When La7O7Se5V in Cmcm, #63 is calculated with DFT-r2SCAN, the elastic modulus c11 is 166 GPa, the elastic modulus c12 is 49.4 GPa, the elastic modulus c13 is 37.4 GPa, the elastic modulus c22 is 107 GPa, the elastic modulus c23 is 49.4 GPa and the elastic modulus c33 is 153 GPa. We ran DFT-r2SCAN on Au4GeMg2Zn in R-3m, #166 (remark: elastically unstable) and found that its elastic modulus c11 is 139 GPa, its elastic modulus c12 is 94.0 GPa, its elastic modulus c13 is 73.4 GPa, its elastic modulus c33 is 137 GPa, its elastic modulus c44 is 10.1 GPa and its elastic modulus c14 is -18.6 GPa. We ran DFT-r2SCAN on Ca2InRh2Sn3 in Cm, #8 and found that its elastic modulus c46 is 0.1 GPa. When Cs4H10Mg3 in Cmce, #64 is calculated with DFT-r2SCAN, the elastic modulus c44 is 15.1 GPa, the elastic modulus c55 is 14.3 GPa and the elastic modulus c66 is 11.8 GPa. When C2Cs2O4 in P21/c, #14 is calculated with DFT-r2SCAN, the elastic modulus c46 is 1.6 GPa. When GaIn6Mg2 in C2/m, #12 is calculated with DFT-r2SCAN, the elastic modulus c46 is -0.4 GPa. When KCo(HCO2)3 in C2/c is calculated with r²SCAN+U, the elastic modulus c46 is 2.7 GPa. When Ge3In2Sr2 in C2/m, #12 is calculated with DFT-r2SCAN, the elastic modulus c11 is 80.0 GPa, the elastic modulus c12 is 21.8 GPa, the elastic modulus c13 is 23.6 GPa, the elastic modulus c22 is 83.1 GPa, the elastic modulus c23 is 34.0 GPa and the elastic modulus c33 is 81.4 GPa. When GaO12P3Zr2 in R-3c, #167 is calculated with DFT-r2SCAN, the elastic modulus c11 is 185 GPa, the elastic modulus c12 is 94.5 GPa, the elastic modulus c13 is 92.1 GPa, the elastic modulus c33 is 158 GPa, the elastic modulus c44 is 62.3 GPa and the elastic modulus c14 is -12.5 GPa. When AsFeO4 in Imma, #74 is calculated with r²SCAN+U, the elastic modulus c44 is 42.8 GPa, the elastic modulus c55 is 41.5 GPa and the elastic modulus c66 is 47.1 GPa. We ran DFT-r2SCAN on Cl18HLi6Zr6 in P1, #1 and found that its elastic modulus c45 is 0.1 GPa, its elastic modulus c46 is 1.5 GPa and its elastic modulus c56 is 0.9 GPa. We ran DFT-r2SCAN on B4GeO7 in Pmn21, #31 and found that its elastic modulus c11 is 308 GPa, its elastic modulus c12 is 69.2 GPa, its elastic modulus c13 is 30.0 GPa, its elastic modulus c22 is 344 GPa, its elastic modulus c23 is 28.6 GPa and its elastic modulus c33 is 345 GPa.